tetragonal Fe1 Rh1 Zr4 [I422] | DFT-r2SCAN | formation energy relative to the convex hull: 62 meV atom⁻¹ | cohesive energy Ec: 5.76 eV per atom | electronic density of states at the Fermi level N(EF): 0.98 per eV per atom | unrenormalised electronic heat capacity coefficient: 13.80 mJ/(mol K²) | crystal density: 7.42 g/cm³